First-principles data

| Formula | Space group | Functional | Result |
|---|---|---|---|
| CeTl$_2$NaBr$_6$ | P2$_1$/c, monoclinic | r2SCAN+U | per-atom electron population of the occupied Tl(6s) states 2.0; normalized first moment of the occupied Tl 6s projected density of states about the VBM -4.12 eV; per-atom electron population of the occupied Tl(6p) states 0.7; per-atom electron population of the occupied Ce(5d) states 1.6; per-atom electron population of the occupied Ce(4f) states 1.2; normalized first moment of the occupied Ce 4f projected density of states about the VBM -0.13 eV |
| C$_6$H$_4$F$_8$N$_2$P$_4$ | P-1, triclinic | r2SCAN+rVV10 | per-atom electron population of the occupied N(2p) states 4.0; normalized first moment of the occupied N 2p projected density of states about the VBM -5.06 eV; per-atom electron population of the occupied F(2p) states 5.5; normalized first moment of the occupied F 2p projected density of states about the VBM -5.62 eV |
| Sn$_4$IrNi$_3$Sc$_2$ | P-4m2, tetragonal | r²SCAN | per-atom electron population of the occupied Sc(3d) states 1.8; occupied Sc 3d band center relative to the Fermi level -1.79 eV; per-atom electron population of the occupied Ni(3d) states 9.0; occupied Ni 3d band center relative to the Fermi level -2.01 eV; per-atom electron population of the occupied Ir(5d) states 8.2; occupied Ir 5d band center relative to the Fermi level -2.85 eV |
| ordered Ba$_{2.5}$Sr$_{2.5}$Mg | C2/m, monoclinic | r²SCAN | per-atom electron population of the occupied Ba(5p) states 6.0; occupied Ba 5p band center relative to the Fermi level -14.65 eV |
| ZrTl$_2$Br$_5$F | I4mm, tetragonal | r2SCAN+rVV10 | per-atom electron population of the occupied Br(4p) states 5.3; normalized first moment of the occupied Br 4p projected density of states about the VBM -1.69 eV; per-atom electron population of the occupied F(2p) states 5.5; normalized first moment of the occupied F 2p projected density of states about the VBM -4.31 eV |
| In$_3$Pt$_2$PdY$_3$ | P-62m, hexagonal | r²SCAN | per-atom electron population of the occupied Y(4d) states 2.0; occupied Y 4d band center relative to the Fermi level -2.51 eV; per-atom electron population of the occupied Pd(4d) states 9.3; occupied Pd 4d band center relative to the Fermi level -3.34 eV; per-atom electron population of the occupied Pt(5d) states 9.0; occupied Pt 5d band center relative to the Fermi level -3.34 eV |
| Rb3Tl2Cl3F2 | I4/mmm | r2SCAN+rVV10 | per-atom electron population of the occupied Rb(4p) states 6.0; normalized first moment of the occupied Rb 4p projected density of states about the VBM -9.20 eV; per-atom electron population of the occupied Tl(6s) states 1.8; normalized first moment of the occupied Tl 6s projected density of states about the VBM -2.47 eV; per-atom electron population of the occupied Tl(6p) states 0.5; normalized first moment of the occupied Tl 6p projected density of states about the VBM -2.06 eV |
| TaRu$_3$Ca$_2$Ba$_6$O$_{18}$ | P3m1, trigonal | r²SCAN | per-atom electron population of the occupied O(2p) states 5.1; normalized first moment of the occupied O 2p projected density of states about the VBM -2.75 eV |
| TcBaO$_4$ | I4$_1$/a, tetragonal | r²SCAN | per-atom electron population of the occupied Ba(5p) states 5.9; normalized first moment of the occupied Ba 5p projected density of states about the VBM -12.59 eV; per-atom electron population of the occupied Tc(4d) states 4.4; normalized first moment of the occupied Tc 4d projected density of states about the VBM -6.43 eV; per-atom electron population of the occupied O(2p) states 4.8; normalized first moment of the occupied O 2p projected density of states about the VBM -4.65 eV |
| MoRu | C2/m | r²SCAN | per-atom electron population of the occupied Mo(4d) states 5.1; occupied Mo 4d band center relative to the Fermi level -2.67 eV; per-atom electron population of the occupied Ru(4d) states 7.2; occupied Ru 4d band center relative to the Fermi level -2.87 eV |
| C16H12CdCl2N4O2 | C2/c | r2SCAN+rVV10 | per-atom electron population of the occupied Cd(4d) states 10; normalized first moment of the occupied Cd 4d projected density of states about the VBM -6.60 eV; per-atom electron population of the occupied C(2p) states 2.7; normalized first moment of the occupied C 2p projected density of states about the VBM -4.84 eV; per-atom electron population of the occupied O(2p) states 4.7; normalized first moment of the occupied O 2p projected density of states about the VBM -3.21 eV |
| YZnSn2 | P4/nmm | r²SCAN | per-atom electron population of the occupied Y(4d) states 2.4; occupied Y 4d band center relative to the Fermi level -2.29 eV; per-atom electron population of the occupied Zn(3d) states 10; occupied Zn 3d band center relative to the Fermi level -7.76 eV; per-atom electron population of the occupied Sn(5s) states 1.5; occupied Sn 5s band center relative to the Fermi level -7.36 eV |
| Al$_9$Pd$_3$Ca$_2$ | Cmcm, orthorhombic | r²SCAN | per-atom electron population of the occupied Pd(4d) states 9.3; occupied Pd 4d band center relative to the Fermi level -4.38 eV; per-atom electron population of the occupied Al(3p) states 2.3; occupied Al 3p band center relative to the Fermi level -3.48 eV |
| CuLi$_7$Si$_2$ | Pnma, orthorhombic | r²SCAN | per-atom electron population of the occupied Cu(3d) states 9.8; occupied Cu 3d band center relative to the Fermi level -3.22 eV; per-atom electron population of the occupied Si(3p) states 4.2; occupied Si 3p band center relative to the Fermi level -1.91 eV |
| Zr$_2$Ag$_3$F$_{14}$ | P-1, triclinic | r²SCAN | per-atom electron population of the occupied Ag(4d) states 9.3; normalized first moment of the occupied Ag 4d projected density of states about the VBM -2.11 eV; per-atom electron population of the occupied Zr(4d) states 1.5; normalized first moment of the occupied Zr 4d projected density of states about the VBM -4.18 eV; per-atom electron population of the occupied F(2p) states 5.6; normalized first moment of the occupied F 2p projected density of states about the VBM -3.16 eV |
| CrW$_3$P$_8$ | Cm, monoclinic | r²SCAN | per-atom electron population of the occupied W(5d) states 5.2; occupied W 5d band center relative to the Fermi level -3.88 eV; per-atom electron population of the occupied Cr(3d) states 5.3; occupied Cr 3d band center relative to the Fermi level -2.61 eV; per-atom electron population of the occupied P(3p) states 3.4; occupied P 3p band center relative to the Fermi level -4.85 eV |
| GdOHSe | P2$_1$/m, monoclinic | r²SCAN | per-atom electron population of the occupied Gd(5d) states 1.5; normalized first moment of the occupied Gd 5d projected density of states about the VBM -3.43 eV; per-atom electron population of the occupied Gd(4f) states 7.1; normalized first moment of the occupied Gd 4f projected density of states about the VBM -4.37 eV; per-atom electron population of the occupied O(2p) states 4.9; normalized first moment of the occupied O 2p projected density of states about the VBM -4.82 eV |
| In$_3$Rh$_4$Fe | P4/mmm, tetragonal | r²SCAN | per-atom electron population of the occupied Fe(3d) states 6.3; occupied Fe 3d band center relative to the Fermi level -4.09 eV; per-atom electron population of the occupied Rh(4d) states 8.5; occupied Rh 4d band center relative to the Fermi level -2.62 eV; per-atom electron population of the occupied In(5s) states 1.0; occupied In 5s band center relative to the Fermi level -6.98 eV |
| PdZr$_6$As$_2$ | P-62m, hexagonal | r²SCAN | per-atom electron population of the occupied As(4p) states 3.8; occupied As 4p band center relative to the Fermi level -3.82 eV |
| InNi$_2$Sc$_2$ | P4/mbm, tetragonal | r²SCAN | per-atom electron population of the occupied In(5p) states 2.6; occupied In 5p band center relative to the Fermi level -2.65 eV |
| La5SiBi2 | Pnma | r2SCAN+rVV10 | per-atom electron population of the occupied La(5d) states 2.2; occupied La 5d band center relative to the Fermi level -1.70 eV; per-atom electron population of the occupied La(4f) states 0.1; occupied La 4f band center relative to the Fermi level -1.43 eV; per-atom electron population of the occupied Si(3p) states 2.9; occupied Si 3p band center relative to the Fermi level -1.77 eV |
| Ag$_4$Pt$_2$Ba$_3$ | C2/m, monoclinic | r²SCAN | per-atom electron population of the occupied Ba(5p) states 6.0; occupied Ba 5p band center relative to the Fermi level -13.70 eV; per-atom electron population of the occupied Pt(5d) states 9.5; occupied Pt 5d band center relative to the Fermi level -2.19 eV; per-atom electron population of the occupied Ag(4d) states 9.9; occupied Ag 4d band center relative to the Fermi level -4.79 eV |
| K3Tl4InBr8 | R-3m | r2SCAN+rVV10 | per-atom electron population of the occupied K(3p) states 6.0; normalized first moment of the occupied K 3p projected density of states about the VBM -13.48 eV; per-atom electron population of the occupied Tl(6s) states 2.0; normalized first moment of the occupied Tl 6s projected density of states about the VBM -4.57 eV; per-atom electron population of the occupied Tl(6p) states 0.8; per-atom electron population of the occupied In(5s) states 1.9 |
| AcLa$_2$K$_3$Te$_6$ | C2/m, monoclinic | r2SCAN+rVV10 | per-atom electron population of the occupied Ac(5f) states 0.4; normalized first moment of the occupied Ac 5f projected density of states about the VBM -1.83 eV; per-atom electron population of the occupied Te(5s) states 1.7; normalized first moment of the occupied Te 5s projected density of states about the VBM -9.54 eV; per-atom electron population of the occupied Te(5p) states 4.8; normalized first moment of the occupied Te 5p projected density of states about the VBM -1.15 eV |